DFT results

Q: What does r2SCAN give for orthorhombic Y₂CoGa in Amm2, no. 38?
A: The electrons per atom (filled shells, Ga 4p) is 2.5 and the band centre from the Fermi level (filled shells, Ga 4p) is -1.95 eV.

Task: estimate the r2SCAN result for RhNbO4 in C2/m.
Answer: electrons per atom (filled shells, Rh 4d) 7.2, band centre from the valence band top (filled shells, Rh 4d) -2.57 eV, electrons per atom (filled shells, Nb 4d) 2.6, band centre from the valence band top (filled shells, Nb 4d) -5.15 eV, electrons per atom (filled shells, O 2p) 4.8 and band centre from the valence band top (filled shells, O 2p) -4.44 eV

Task: estimate the r2SCAN result for LaPdF7 in P21/c.
Answer: electrons per atom (filled shells, La 5d) 0.9, band centre from the valence band top (filled shells, La 5d) -2.87 eV, electrons per atom (filled shells, La 4f) 0.2, band centre from the valence band top (filled shells, La 4f) -2.12 eV, electrons per atom (filled shells, Pd 4d) 7.5 and band centre from the valence band top (filled shells, Pd 4d) -3.29 eV

Q: What does r²SCAN+U give for orthorhombic Mg₁₄CoVO₁₆ in Pmmm, no. 47?
A: The electrons per atom (filled shells, Co 3d) is 7.2, the band centre from the valence band top (filled shells, Co 3d) is -4.47 eV, the electrons per atom (filled shells, V 3d) is 3.6, the band centre from the valence band top (filled shells, V 3d) is -1.16 eV, the electrons per atom (filled shells, O 2p) is 5.5 and the band centre from the valence band top (filled shells, O 2p) is -4.97 eV.

Q: What does r2SCAN give for Sc4OsGa3 in P4/mmm?
A: The electrons per atom (filled shells, Ga 4p) is 2.4 and the band centre from the Fermi level (filled shells, Ga 4p) is -2.53 eV.

Q: What does r2SCAN give for BaTiO3 in C2221?
A: The electrons per atom (filled shells, Ba 5p) is 5.9, the band centre from the valence band top (filled shells, Ba 5p) is -10.40 eV, the electrons per atom (filled shells, Ti 3d) is 2.0, the band centre from the valence band top (filled shells, Ti 3d) is -3.02 eV, the electrons per atom (filled shells, O 2p) is 5.1 and the band centre from the valence band top (filled shells, O 2p) is -2.07 eV.

Q: What does r²SCAN+U+rVV10 give for monoclinic K₂VBr₄Cl₂ in C2/m, no. 12?
A: The electrons per atom (filled shells, Cl 3p) is 5.4 and the band centre from the valence band top (filled shells, Cl 3p) is -2.52 eV.

Q: What does r²SCAN+rVV10 give for trigonal CaHf₈S₁₆ in P3̄m1, no. 164?
A: The electrons per atom (filled shells, Hf 5d) is 2.7, the electrons per atom (filled shells, S 3p) is 4.6 and the band centre from the Fermi level (filled shells, S 3p) is -4.16 eV.

Task: estimate the r²SCAN+rVV10 result for rhombohedral Cs₄MgCl₆ in R3̄c, no. 167.
Answer: electrons per atom (filled shells, Cs 5p) 6.0, band centre from the valence band top (filled shells, Cs 5p) -5.93 eV, electrons per atom (filled shells, Cl 3p) 5.8 and band centre from the valence band top (filled shells, Cl 3p) -0.70 eV

Task: estimate the r²SCAN+rVV10 result for tetragonal NaLi₂AsSe₄ in I4̄2m, no. 121.
Answer: electrons per atom (filled shells, As 4s) 1.5, band centre from the valence band top (filled shells, As 4s) -12.24 eV, electrons per atom (filled shells, As 4p) 2.9, electrons per atom (filled shells, Se 4p) 4.8 and band centre from the valence band top (filled shells, Se 4p) -1.79 eV

Q: What does r2SCAN give for RuPd4 in I4/m?
A: The electrons per atom (filled shells, Ru 4d) is 7.0, the band centre from the Fermi level (filled shells, Ru 4d) is -2.86 eV, the electrons per atom (filled shells, Pd 4d) is 9.2 and the band centre from the Fermi level (filled shells, Pd 4d) is -2.85 eV.

Task: estimate the r²SCAN+rVV10 result for triclinic ZnInAlTeSe₃ in P1, no. 1.
Answer: electrons per atom (filled shells, Te 5s) 1.7, band centre from the valence band top (filled shells, Te 5s) -10.68 eV, electrons per atom (filled shells, Te 5p) 4.5, band centre from the valence band top (filled shells, Te 5p) -2.09 eV, electrons per atom (filled shells, Se 4p) 4.7 and band centre from the valence band top (filled shells, Se 4p) -2.63 eV

Q: What does r²SCAN+rVV10 give for triclinic C₂H₁₃NO₁₂Se₂U in P1̄, no. 2?
A: The electrons per atom (filled shells, N 2p) is 3.9, the band centre from the valence band top (filled shells, N 2p) is -5.93 eV, the electrons per atom (filled shells, H 1s) is 0.5, the band centre from the valence band top (filled shells, H 1s) is -5.20 eV, the electrons per atom (filled shells, U 6d) is 1.7 and the band centre from the valence band top (filled shells, U 6d) is -3.09 eV.

Q: What does r²SCAN+rVV10 give for monoclinic K₃TlPa₂Se₆ in C2/m, no. 12?
A: The electrons per atom (filled shells, Pa 5f) is 1.8, the band centre from the valence band top (filled shells, Pa 5f) is -0.96 eV, the electrons per atom (filled shells, Se 4p) is 4.6 and the band centre from the valence band top (filled shells, Se 4p) is -2.85 eV.

Task: estimate the r2SCAN result for rhombohedral Y₄Rh₉Ga₅ in R3̄m, no. 166.
Answer: electrons per atom (filled shells, Y 4d) 1.9, band centre from the Fermi level (filled shells, Y 4d) -2.36 eV, electrons per atom (filled shells, Rh 4d) 8.4, band centre from the Fermi level (filled shells, Rh 4d) -2.40 eV, electrons per atom (filled shells, Ga 4s) 1.1 and band centre from the Fermi level (filled shells, Ga 4s) -7.08 eV

Q: What does r²SCAN+U give for orthorhombic HgCoPu₂O₈ in Cmmm, no. 65?
A: The electrons per atom (filled shells, Pu 5f) is 4.7, the band centre from the valence band top (filled shells, Pu 5f) is -2.17 eV, the electrons per atom (filled shells, O 2p) is 4.6 and the band centre from the valence band top (filled shells, O 2p) is -2.98 eV.

Q: What does r²SCAN+rVV10 give for triclinic C₁₈H₁₈Cl₂N₂O₂ in P1̄, no. 2?
A: The electrons per atom (filled shells, N 2p) is 4.0, the band centre from the valence band top (filled shells, N 2p) is -6.27 eV, the electrons per atom (filled shells, Cl 3p) is 5.1 and the band centre from the valence band top (filled shells, Cl 3p) is -4.08 eV.

Q: What does r2SCAN give for monoclinic Rb₂TlBiF₆ in P2₁/c, no. 14?
A: The electrons per atom (filled shells, Rb 4p) is 6.0, the band centre from the valence band top (filled shells, Rb 4p) is -9.45 eV, the electrons per atom (filled shells, Tl 6s) is 1.9, the band centre from the valence band top (filled shells, Tl 6s) is -2.96 eV, the electrons per atom (filled shells, Tl 6p) is 0.4 and the band centre from the valence band top (filled shells, Tl 6p) is -3.76 eV.

Task: estimate the r2SCAN result for tetragonal La₄CoAu₃ in P4/mmm, no. 123.
Answer: electrons per atom (filled shells, La 5d) 2.3, band centre from the Fermi level (filled shells, La 5d) -2.21 eV, electrons per atom (filled shells, La 4f) 0.2, band centre from the Fermi level (filled shells, La 4f) -1.83 eV, electrons per atom (filled shells, Co 3d) 7.7 and band centre from the Fermi level (filled shells, Co 3d) -1.99 eV

Q: What does r2SCAN give for BaRu3O12 in R3c?
A: The electrons per atom (filled shells, Ba 5p) is 5.9, the band centre from the Fermi level (filled shells, Ba 5p) is -12.17 eV, the electrons per atom (filled shells, Ru 4d) is 5.1, the band centre from the Fermi level (filled shells, Ru 4d) is -7.16 eV, the electrons per atom (filled shells, O 2p) is 4.6 and the band centre from the Fermi level (filled shells, O 2p) is -4.27 eV.

Q: What does r2SCAN give for tetragonal Fe₃GeN in P4̄m2, no. 115?
A: The electrons per atom (filled shells, N 2p) is 4.3 and the band centre from the Fermi level (filled shells, N 2p) is -6.64 eV.

Q: What does r²SCAN+rVV10 give for Rb4AgAuAs2 in C2/m?
A: The electrons per atom (filled shells, Rb 4p) is 6.0, the band centre from the valence band top (filled shells, Rb 4p) is -12.12 eV, the electrons per atom (filled shells, Ag 4d) is 9.8, the band centre from the valence band top (filled shells, Ag 4d) is -4.10 eV, the electrons per atom (filled shells, Au 5d) is 9.7 and the band centre from the valence band top (filled shells, Au 5d) is -3.69 eV.

Q: What does r2SCAN give for triclinic CsInSn₂F₈ in P1̄, no. 2?
A: The electrons per atom (filled shells, Cs 5p) is 5.9, the band centre from the valence band top (filled shells, Cs 5p) is -6.49 eV, the electrons per atom (filled shells, In 5s) is 0.4, the band centre from the valence band top (filled shells, In 5s) is -6.40 eV, the electrons per atom (filled shells, In 5p) is 0.6 and the band centre from the valence band top (filled shells, In 5p) is -4.59 eV.

Q: What does r2SCAN give for orthorhombic AgSnP₁₄ in Pnma, no. 62?
A: The electrons per atom (filled shells, P 3p) is 3.4 and the band centre from the Fermi level (filled shells, P 3p) is -4.03 eV.

Task: estimate the r2SCAN result for La2Rh2Ga in C2/c.
Answer: electrons per atom (filled shells, La 5d) 2.1, band centre from the Fermi level (filled shells, La 5d) -2.35 eV, electrons per atom (filled shells, La 4f) 0.2, band centre from the Fermi level (filled shells, La 4f) -1.88 eV, electrons per atom (filled shells, Rh 4d) 8.3 and band centre from the Fermi level (filled shells, Rh 4d) -2.43 eV

Task: estimate the r²SCAN+rVV10 result for C5H8Cl3MnNO in P21/c.
Answer: electrons per atom (filled shells, C 2p) 2.6, band centre from the valence band top (filled shells, C 2p) -5.99 eV, electrons per atom (filled shells, O 2p) 5.0, band centre from the valence band top (filled shells, O 2p) -5.74 eV, electrons per atom (filled shells, Cl 3p) 5.7 and band centre from the valence band top (filled shells, Cl 3p) -2.74 eV

Q: What does r2SCAN give for monoclinic Au₈InGe₂ in C2/m, no. 12?
A: The electrons per atom (filled shells, Ge 4s) is 1.7, the band centre from the Fermi level (filled shells, Ge 4s) is -8.12 eV, the electrons per atom (filled shells, Ge 4p) is 2.7 and the band centre from the Fermi level (filled shells, Ge 4p) is -4.18 eV.

Task: estimate the r2SCAN result for orthorhombic ScMg₅Pd₂ in Immm, no. 71.
Answer: electrons per atom (filled shells, Sc 3d) 1.8, band centre from the Fermi level (filled shells, Sc 3d) -1.51 eV, electrons per atom (filled shells, Pd 4d) 9.6 and band centre from the Fermi level (filled shells, Pd 4d) -3.19 eV

Task: estimate the r2SCAN result for monoclinic Ca₂ZnPN in P2₁/m, no. 11.
Answer: electrons per atom (filled shells, Zn 3d) 9.9, band centre from the valence band top (filled shells, Zn 3d) -7.32 eV, electrons per atom (filled shells, P 3p) 4.8, band centre from the valence band top (filled shells, P 3p) -2.48 eV, electrons per atom (filled shells, N 2p) 4.9 and band centre from the valence band top (filled shells, N 2p) -2.09 eV

Task: estimate the r²SCAN+U result for monoclinic Tl₂UF₇ in C2/c, no. 15.
Answer: electrons per atom (filled shells, U 5f) 2.3, band centre from the valence band top (filled shells, U 5f) -2.16 eV, electrons per atom (filled shells, F 2p) 5.4 and band centre from the valence band top (filled shells, F 2p) -3.44 eV

Q: What does r2SCAN give for monoclinic La₂Fe₃Al₉ in C2/c, no. 15?
A: The electrons per atom (filled shells, Al 3p) is 2.2 and the band centre from the Fermi level (filled shells, Al 3p) is -3.26 eV.

Q: What does r²SCAN+rVV10 give for C9H8AgN5O3S2 in P21?
A: The electrons per atom (filled shells, Ag 4d) is 9.9, the band centre from the valence band top (filled shells, Ag 4d) is -1.84 eV, the electrons per atom (filled shells, C 2p) is 2.5, the band centre from the valence band top (filled shells, C 2p) is -5.58 eV, the electrons per atom (filled shells, O 2p) is 4.5 and the band centre from the valence band top (filled shells, O 2p) is -3.30 eV.